Computed values

tetragonal CaMg14ZnO16 (calcium magnesium zinc oxide) (P4/mmm)
functional: DFT-r2SCAN
gap slope with pressure: 43.3 meV/GPa
calculated gap slope with log volume: -7.03 eV
hydrostatic bulk modulus: 162 GPa

rock-salt BaO (Fm-3m)
functional: DFT-r2SCAN
gap slope with pressure: -43.4 meV/GPa
calculated gap slope with log volume: 3.29 eV
calculated least direct gap slope with log volume: 3.29 eV
hydrostatic bulk modulus: 75.9 GPa
expt.: bulk modulus 68.5 GPa

Pr4O4Se3 (Amm2)
functional: DFT-r2SCAN
remark: 4f levels left out
gap slope with pressure: 14.2 meV/GPa
calculated gap slope with log volume: -1.20 eV
calculated least direct gap slope with log volume: -1.20 eV
hydrostatic bulk modulus: 84.6 GPa

rhombohedral CeZnAsN (R-3m)
functional: DFT-r2SCAN
gap slope with pressure: 21.1 meV/GPa
calculated gap slope with log volume: -1.99 eV
calculated least direct gap slope with log volume: -2.31 eV
hydrostatic bulk modulus: 94.2 GPa

monoclinic LiNb3O8 (lithium niobium oxide) (Cm)
functional: DFT-r2SCAN
gap slope with pressure: 21.4 meV/GPa
calculated gap slope with log volume: -2.58 eV
calculated least direct gap slope with log volume: -2.89 eV
hydrostatic bulk modulus: 120 GPa

C20H17ClN2O4 (P1)
functional: r2SCAN+rVV10
gap slope with pressure: -34.2 meV/GPa
calculated gap slope with log volume: 0.46 eV
hydrostatic bulk modulus: 13.6 GPa

trigonal MgMoF6 (magnesium molybdenum fluoride) (P-31c)
functional: r2SCAN+U
gap slope with pressure: -1.4 meV/GPa
calculated gap slope with log volume: 0.05 eV
calculated least direct gap slope with log volume: -0.12 eV
log moment slope with log volume: 0.01
hydrostatic bulk modulus: 36.1 GPa

tetragonal K(IF5)2(HF2) (I4/mcm)
functional: DFT-r2SCAN
gap slope with pressure: -32.9 meV/GPa
calculated gap slope with log volume: 0.71 eV
calculated least direct gap slope with log volume: 0.71 eV
hydrostatic bulk modulus: 21.5 GPa

SmCoO3 perovskite
functional: r2SCAN+U
remark: 4f levels left out
gap slope with pressure: 2.5 meV/GPa
calculated gap slope with log volume: -0.52 eV
calculated least direct gap slope with log volume: -0.46 eV
hydrostatic bulk modulus: 206 GPa

orthorhombic Sr2GaSbS5 (Cmc2_1)
functional: DFT-r2SCAN
gap slope with pressure: -31.3 meV/GPa
calculated gap slope with log volume: 1.47 eV
calculated least direct gap slope with log volume: 0.44 eV
hydrostatic bulk modulus: 47.0 GPa

tetragonal RbTlBr2 (rubidium thallium bromide) (P4/mmm)
functional: r2SCAN+rVV10
gap slope with pressure: -132 meV/GPa
calculated gap slope with log volume: 3.13 eV
calculated least direct gap slope with log volume: 2.33 eV
hydrostatic bulk modulus: 23.7 GPa

triclinic C7H15ClN2O4 (P1)
functional: r2SCAN+rVV10
gap slope with pressure: 61.1 meV/GPa
calculated gap slope with log volume: -1.06 eV
calculated least direct gap slope with log volume: -1.26 eV
hydrostatic bulk modulus: 17.3 GPa

trigonal LaMgInGe2 (lanthanum magnesium indium germanide) (P3m1)
functional: DFT-r2SCAN
gap slope with pressure: -12.4 meV/GPa
calculated gap slope with log volume: 0.77 eV
calculated least direct gap slope with log volume: -2.04 eV
hydrostatic bulk modulus: 62.1 GPa

monoclinic Ba6PdS5 (barium palladium sulfide) (C2/m)
functional: r2SCAN+rVV10
gap slope with pressure: -54.4 meV/GPa
calculated gap slope with log volume: 2.38 eV
calculated least direct gap slope with log volume: 2.27 eV
hydrostatic bulk modulus: 43.8 GPa

monoclinic TbHP4O12 (P2_1/c)
functional: DFT-r2SCAN
remark: 4f levels left out
gap slope with pressure: 79.6 meV/GPa
calculated gap slope with log volume: -2.84 eV
calculated least direct gap slope with log volume: -3.36 eV
hydrostatic bulk modulus: 35.6 GPa

BaLaAuS3 (Pnma)
functional: r2SCAN+rVV10
gap slope with pressure: -8.3 meV/GPa
calculated gap slope with log volume: 0.44 eV
calculated least direct gap slope with log volume: 0.44 eV
hydrostatic bulk modulus: 52.7 GPa